Computed values

LDA predicts that Pb2ClF5 [I4mm] has a formation energy of -2.07 eV atom⁻¹.
r2SCAN+rVV10 fit to orders predicts that KCrTe2 [R-3m] has a magnon bandwidth from energy mapping of 106 meV, a Curie-Weiss temperature from energy mapping of 405 K and a mean-field Curie temperature from energy mapping of 405 K.
r2SCAN+rVV10 predicts that Cu3CrS3 [R-3] has a crystallographic density D_x of 5.28 g cm⁻³, an energy above the convex hull of competing phases of 83 meV/atom and an E_coh of 4.09 eV atom⁻¹.
r2SCAN+rVV10 with HSE06 band edges predicts that the strontium titanate (100)/lead iodide (0001) [4H polytype] heterojunction has a valence band offset E_v(SrTiO3) − E_v(PbI2) of 1.67 eV and a conduction band offset E_c(SrTiO3) − E_c(PbI2) of 2.81 eV.
r²SCAN gives Rh8Zn [I4/mmm, #139] a saturation magnetization of 0.34 T and a spin polarization at the Fermi level of -3 %.
LDA predicts that NbWGeSi3 [P4mm, #99] has a D(E) averaged from about 0.4 eV below to about 0.4 eV above E_F of 0.257 states/eV per atom.
r2SCAN+rVV10 gives SnGe2O6 [P4_2/mnm, #136] a crystallographic density D_x of 6.53 g cm⁻³, an energy above the convex hull of competing phases of 35 meV/atom and an E_coh of 5.04 eV atom⁻¹.
r²SCAN predicts that YPt2Ge2 [C2/m, #12] has a Drude plasma energy ħΩ_p of 4.83 eV, a square root of the mean-square Fermi velocity of 6.90 ×10⁵ m/s, a ρ_0λ product of 16.1 ×10⁻¹⁶ Ω m², a lowest Drude plasma frequency of 4.19 eV, a maximum plasma frequency of 5.88 eV and a figure of merit ρλ along the optimal transport axis of 11.9 ×10⁻¹⁶ Ω m².
r²SCAN predicts that Sc4Ir5Ga [P4/mmm] has an unscreened Drude plasma energy of 2.61 eV, a lowest principal unscreened plasma frequency of 0.99 eV, a lowest bulk plasmon energy of 13.31 eV, a negative of the ratio of the real to the imaginary part of the permittivity at 633 nm of 0.18, a solar absorptance α_s (opaque) of 41 % and a T_lum (film thickness 10 nm) of 31 %.
r2SCAN+rVV10 with HSE06 band edges predicts that PdHg(101) on zirconium molybdate (20-1) (remark: this method failed a lab check: a barrier's change between two metals on one substrate) has a Schottky barrier to the conduction band of 0.34 eV and a Schottky barrier to the valence band of 3.99 eV.
r²SCAN gives CsCaP [P4/nmm, #129] (biaxial ε_∥ = +0.5%, (001) plane) a static relative permittivity of 11.7.
PBEsol gives BaCu2GeS3Se [P1, #1] (remark: doubtful) a direction-averaged optical dielectric constant of 8.188 and an orientationally averaged refractive index in the long-wavelength limit of 2.861.
r²SCAN predicts that PbMgZnF6 [P-31c, #163] has an energy above hull (E_hull) of 19 meV/atom, an E_coh of 4.23 eV atom⁻¹, a crystallographic density D_x of 5.35 g cm⁻³ and a spin-orbit-corrected formation energy per atom of -2.936 eV atom⁻¹.
HSE06 predicts that an O_i-O_i pair in cubic Y2O3 has an E_b (energy cost of separating the pair) for O_i• + O_i• → (O_i–O_i)•• of -0.21 eV, an E_b (energy cost of separating the pair) for O_i× + O_i• → (O_i–O_i)• of 0.19 eV, an E_b (energy cost of separating the pair) for O_i× + O_i× → (O_i–O_i)× of 0.09 eV and an E_b (energy cost of separating the pair) for O_i′′ + O_i× → (O_i–O_i)′′ of 0.35 eV.
r²SCAN gives ZnSiAsP [I2_12_12_1, #24] an average phonon frequency of the Zn atoms of 154 cm-1, an average phonon frequency of the Si atoms of 350 cm-1, an average phonon frequency of the As atoms of 190 cm-1 and an average phonon frequency of the P atoms of 309 cm-1.
r2SCAN+rVV10 predicts that Rb2YPuTe4 [P2/m] has an electron effective mass at 17° from the normal to the bc plane of 18 m₀ and an electron effective mass along the b axis of 23 m₀.
r2SCAN+U gives Ni2Ti3V(PO4)6 [P1, #1] a C24 of -7.2 GPa, a C25 of -1.4 GPa, a C26 of -20.9 GPa, a C34 of -13.8 GPa, a C35 of -16.7 GPa and a C36 of -7.9 GPa.
HSE06 gives K3Nb3Si2O13 [P-62c, #190] a calculated smallest direct band-gap energy E_g,dir of 3.71 eV and a calculated band gap with SOC of 3.70 eV.
r²SCAN gives BaPt2Zn5 [Immm, #71] a g(E_F) of 0.45 per eV per atom.
r²SCAN predicts that interfacial Bi occupying the Si site in the C54-TiSi2(010)/Si(001) contact (2D concentration of 1.35×10¹⁴ atoms per cm²) (remark: the contact is strongly strained; an idealized interface; this method failed its lab check) has a site energy w.r.t. the main interface site (substitutional, bulk-like Si) of 1.14 eV, a substitutional impurity energy in the seventh atomic plane of silicon, referenced to the principal interface site of 1.02 eV, a dopant energy on the Si lattice site in the third Si atomic layer from the interface, relative to the primary interface site of 0.22 eV, a site energy when replacing a host atom in the second silicon atomic layer, with the main interface site taken as zero of 0.00 eV, an energy of the substitutional solute in the first atomic layer on the Si side, relative to the primary interface site of 0.36 eV and a ΔE(X_Si, layer 2 of C54-TiSi2), referenced to the main interface site of 0.28 eV.
HSE06 predicts that Ba8Al10O5(BO3)12 [P-1, #2] has a calculated smallest direct band-gap energy E_g,dir of 6.25 eV.
r²SCAN predicts that HfTiCSb [P-6m2] has a reflectivity (450 nm) of 40 %, a reflectivity (550 nm) of 56 %, a reflectivity (633 nm) of 56 % and a reflectivity (650 nm) of 56 %.
r²SCAN gives HoTaO4 [P2/c] a highest polar LO phonon frequency of 833 cm-1.
r2SCAN+U+rVV10 predicts that Cs3WCl7 [P4/mbm, #127] has a volume of 32.3 Å³ per atom.
r²SCAN predicts that a dilute solid solution of chromium in UAu2 [P6/mmm, #191] (remark: it replaces Au) has a magnetic moment m of the solute of 3.7 μB.
r2SCAN with HSE06 band edges gives the point defect Al_Ti in Pb3ZrTi2O9 [Cm, #8] (site 2a: 0.31 0 0.82) a photoluminescence linewidth at room temperature for recombination of a conduction-band electron with the defect in charge state 0 of 0.55 eV.
r2SCAN+U+rVV10 predicts that the Ta2VF12(001) surface [P-1, #2] (top layer F, then F, F and Ta) has a cleavage energy of 18.1 meV/Å² and a scalar surface stress ½ Tr f (positive if tensile) of 0.0 N/m.
r²SCAN gives LaMg2CuAu4 [R-3m] a Drude plasma energy ħΩ_p of 4.91 eV, a square root of the mean-square Fermi velocity of 6.61 ×10⁵ m/s, a ρ_0λ product of 14.7 ×10⁻¹⁶ Ω m², a lowest Drude plasma frequency of 3.60 eV, a maximum plasma frequency of 5.45 eV and a figure of merit ρλ along the optimal transport axis of 12.4 ×10⁻¹⁶ Ω m².
r2SCAN+rVV10 gives BiAuO3 [Pnma, #62] a rigidity modulus of 30.4 GPa, an elastic modulus (E) of 79.2 GPa, a transverse contraction ratio of 0.30, a crystallographic density D_x of 10.4 g cm⁻³, a B of 63.1 GPa and a universal anisotropy factor A_U of 3.0.
r2SCAN+U gives Ba3Fe2SnO9 [P-3m1] a B_0 of 144 GPa.
r2SCAN+rVV10 predicts that Cs2PdBrCl5 [I4mm] has an energy above hull (E_hull) of 2 meV/atom, an E_coh of 3.03 eV atom⁻¹ and a crystallographic density D_x of 3.94 g cm⁻³.
r2SCAN with HSE06 band edges predicts that Eu on In's site in PtIn6Ge2O9 [Fm-3m] has a transition level ε(2+/+) measured from the VBM of 0.32 eV, a transition level ε(2+/+) measured down from the CBM of 2.23 eV, a transition level ε(+/0) measured from the VBM of 1.66 eV, a transition level ε(+/0) measured down from the CBM of 0.88 eV, a transition level ε(0/-) measured from the VBM of 1.73 eV and a transition level ε(0/-) measured down from the CBM of 0.82 eV.